First-principles data

Formula & Symmetry & Case & Theory & Calculated direct band gap [eV] \\
\hline
Sr$_{2}$P$_{2}$O$_{7}$ & C2/m, #12 & +3.38% shear deformation between [001] and [010] & HSE06 & 7.008 \\
Pt$_{2}$Cl$_{5}$F$_{3}$ & Cm, #8 & - & GW (G₀W₀@r2SCAN) & 2.292 \\
ordered Mg$_{0.5}$Cd$_{0.5}$S & R$\bar{3}$m, #166 & - & HSE06 & 2.584 \\
AlB$_{2}$N$_{3}$ & P3m1, #156 & pressure: 4.5 GPa & AM05 & 3.980 \\